1. AgTaS₃ (space group No. 63), substitutional chlorine impurity at the sulfur site (ClS), site 4c at 0 0.9 0.25: r²SCAN with HSE06 band edges transition level above valence band (+1/0) 0.36 eV, transition level below conduction band (+1/0) 0.03 eV
2. VSe₂ (space group No. 194), on the lattice of VS2: HSE06+D3(BJ) (remark: without LO-TO splitting) highest zone-center phonon frequency 418 cm⁻¹